First-principles data

r2SCAN meta-GGA predicts that Eu2NH [R-3m, #166] has a Eu 5d electron count per atom (filled states) of 1.3, an occupied Eu 5d band center relative to the Fermi level of -2.65 eV, a Eu 4f electron count per atom (filled states) of 6.7, an occupied Eu 4f band center relative to the Fermi level of -0.36 eV, a N 2p electron count per atom (filled states) of 4.0 and an occupied N 2p band center relative to the Fermi level of -2.56 eV.
r2SCAN meta-GGA gives MgW2Rh9 [P4/mmm, #123] a W 5d electron count per atom (filled states) of 4.7, an occupied W 5d band center relative to the Fermi level of -3.59 eV, a Rh 4d electron count per atom (filled states) of 8.2 and an occupied Rh 4d band center relative to the Fermi level of -3.01 eV.
r2SCAN meta-GGA gives Ag2GaAl2 [R-3m, #166] an Al 3p electron count per atom (filled states) of 2.2 and an occupied Al 3p band center relative to the Fermi level of -4.38 eV.
r2SCAN meta-GGA gives Mg8RuAg2 [Immm, #71] a Ru 4d electron count per atom (filled states) of 8.2, an occupied Ru 4d band center relative to the Fermi level of -1.47 eV, an Ag 4d electron count per atom (filled states) of 9.9 and an occupied Ag 4d band center relative to the Fermi level of -5.47 eV.
r2SCAN meta-GGA predicts that La7Rh4Pd [Cm, #8] has a Pd 4d electron count per atom (filled states) of 9.2 and an occupied Pd 4d band center relative to the Fermi level of -3.77 eV.
r2SCAN meta-GGA predicts that NiHfON [P21/m, #11] has a N 2p electron count per atom (filled states) of 4.2 and an occupied N 2p band center relative to the Fermi level of -4.14 eV.
r2SCAN meta-GGA predicts that Cs3BiF8 [P63mc, #186] has a F 2p electron count per atom (filled states) of 5.6 and a F 2p-band center vs. VBM (occupied states) of -2.90 eV.
r2SCAN meta-GGA predicts that Zr4PdGe [P4/mcc, #124] has a Ge 4p electron count per atom (filled states) of 3.0 and an occupied Ge 4p band center relative to the Fermi level of -3.02 eV.
r2SCAN+U predicts that CoIn2NpO8 [C2/m, #12] has a Co 3d electron count per atom (filled states) of 7.0, a Co 3d-band center vs. VBM (occupied states) of -3.18 eV, an In 5s electron count per atom (filled states) of 0.5, an In 5s-band center vs. VBM (occupied states) of -5.23 eV, an In 5p electron count per atom (filled states) of 0.7 and an In 5p-band center vs. VBM (occupied states) of -3.58 eV.
r2SCAN meta-GGA predicts that TaAgAl2 [P4/mmm] has a Ta 5d electron count per atom (filled states) of 4.2, an occupied Ta 5d band center relative to the Fermi level of -2.70 eV, an Ag 4d electron count per atom (filled states) of 9.7, an occupied Ag 4d band center relative to the Fermi level of -6.12 eV, an Al 3p electron count per atom (filled states) of 2.4 and an occupied Al 3p band center relative to the Fermi level of -4.09 eV.
r2SCAN+rVV10 predicts that KAcSn2Cl8 [P-1, #2] has a K 3p electron count per atom (filled states) of 6.0, a K 3p-band center vs. VBM (occupied states) of -11.96 eV, an Ac 6d electron count per atom (filled states) of 1.5, an Ac 5f electron count per atom (filled states) of 0.4, an Ac 5f-band center vs. VBM (occupied states) of -1.96 eV and a Sn 5s electron count per atom (filled states) of 1.9.
r2SCAN meta-GGA gives CaMgBe2H8 [P-3, #147] a H 1s electron count per atom (filled states) of 1.3 and a H 1s-band center vs. VBM (occupied states) of -2.35 eV.